Computed values

* sodium cadmium oxide (Na14Cd2O9) (P-3, trigonal), native O interstitial: r²SCAN with HSE06 band edges zero-phonon line for electron capture in charge state +1 2.30 eV, dFC (electron capture, initial charge state +1) 0.49 eV, average phonon energy for electron capture in charge state +1 76 meV, emission maximum assuming radiative electron capture by a center of charge +1 1.80 eV